{"formula": "hexagonal C40 titanium disilicide", "case": "uniaxial ε_[1-100] = +1.5%, ε⊥ = 0", "xc": "HSEsol", "density of electronic states g(E) within roughly 0.2 eV on either side of the Fermi level [states/eV per atom]": 0.308, "elastic strain energy [meV per atom]": 3.360, "applied uniaxial stress (σ > 0 for tension) [GPa]": 5.177}
{"formula": "Zr4Rh3Ge", "sg": "Pm", "xc": "r²SCAN", "spectral reflectance R(λ) at 450 nm [%]": 51, "spectral reflectance R(λ) at 550 nm [%]": 54, "spectral reflectance R(λ) at 633 nm [%]": 56, "spectral reflectance R(λ) at 650 nm [%]": 56}
{"formula": "orthorhombic Pd8Al2Ge", "sg": "No. 71", "xc": "r²SCAN", "NN Pd–Al separation [Å]": 2.55, "NN Pd–Ge separation [Å]": 2.58}
{"formula": "cubic Tl2CeNpO6", "sg": "No. 225", "xc": "r²SCAN+U", "E_hull [meV per atom]": 59, "volumetric mass density [g/cm^3]": 9.00}